DFT results

wurtzite AlN (P63mc), Y on Al's site next to Y on Al's site / r2SCAN meta-GGA / energy of the lowest-lying structure found with net charge 0 and pair distance 4.37 Å, referenced to the closest pair: -0.18 eV
wurtzite ZnO (P6_3mc), In atom occupying a Zn lattice site adjacent to an Al atom occupying a Zn lattice site / r2SCAN meta-GGA / energy of the lowest-lying structure found with net charge +2 and pair distance 4.56 Å, referenced to the closest pair: -0.14 eV